DFT results

| crystal | space group | theory | r2SCAN+U frequency of the lowest zone-center optical mode (imaginary reported as negative) [1/cm] | highest Γ-point phonon frequency without LO-TO splitting (r2SCAN+U) [1/cm] | lowest vibrational frequency among modes that double the unit cell (r2SCAN with Hubbard U, negative for an unstable mode) [1/cm] | frequency of the most unstable phonon mode from r²SCAN+U (negative, or 0 if all modes are stable) [1/cm] | maximum phonon frequency (r2SCAN+U) [1/cm] |
|---|---|---|---|---|---|---|---|
| CaV₃O₈ | C2/m | harmonic phonons (r2SCAN+U, with PBEsol+U's Born charges) | 88 | 975 | -32 | -32 | 1009 |